## Ac2InSbO7 in Imma
r2SCAN results
mean Bader charge (In): 1.98 e
mean Bader charge (Ac): 2.29 e
mean Bader charge (Sb): 3.01 e
mean Bader charge (O): -1.37 e

## lanthanum tungsten boride (LaW2B6) in Immm, no. 71
r2SCAN results
mean Bader charge (La): 1.51 e
mean Bader charge (W): 0.99 e
mean Bader charge (B): -0.58 e

## Mg2HfPt3 intermetallic in P-3m1, no. 164
r2SCAN results
mean Bader charge (Mg): 1.63 e
mean Bader charge (Hf): 1.91 e
mean Bader charge (Pt): -1.72 e

## W6Mo3Cr intermetallic in P21/m, no. 11
r2SCAN results
mean Bader charge (W): -0.09 e
mean Bader charge (Mo): 0.07 e
mean Bader charge (Cr): 0.33 e

## Ga3Al2 in Fdd2
r2SCAN results
mean Bader charge (Ga): -0.51 e
mean Bader charge (Al): 0.76 e

## SrLaTeSe in R3m, no. 160
r2SCAN+rVV10 results
mean Bader charge (Sr): 1.42 e
mean Bader charge (La): 1.58 e
mean Bader charge (Te): -1.46 e
mean Bader charge (Se): -1.55 e

## LaY2Pt intermetallic in Pnma, no. 62
r2SCAN results
mean Bader charge (La): 0.84 e
mean Bader charge (Y): 0.96 e
mean Bader charge (Pt): -2.75 e

## scandium nickel germanide (Sc5Ni2Ge) in I4/mcm, no. 140
r2SCAN results
mean Bader charge (Sc): 1.34 e
mean Bader charge (Ni): -2.05 e
mean Bader charge (Ge): -2.42 e

## Gd2(CN2)NCl in Cmmm, no. 65
r2SCAN results
mean Bader charge (Gd): 2.00 e
mean Bader charge (C): 1.79 e
mean Bader charge (N): -1.66 e
mean Bader charge (Cl): -0.80 e

## NH4K5Zn4Sn5S17 in I-4m2, no. 119
r2SCAN+rVV10 results
mean Bader charge (K): 0.84 e
mean Bader charge (Zn): 0.93 e
mean Bader charge (Sn): 1.60 e
mean Bader charge (N): -1.11 e
mean Bader charge (H): 0.50 e
mean Bader charge (S): -0.99 e

## rubidium potassium nickel bromide (Rb3K3NiBr8) in R-3m, no. 166
r2SCAN+U+rVV10 results
mean Bader charge (Rb): 0.84 e
mean Bader charge (K): 0.84 e
mean Bader charge (Ni): 1.07 e
mean Bader charge (Br): -0.76 e

## KCrSnO4 in Pm
r2SCAN+U results
mean Bader charge (K): 0.87 e
mean Bader charge (Cr): 1.84 e
mean Bader charge (Sn): 2.49 e
mean Bader charge (O): -1.30 e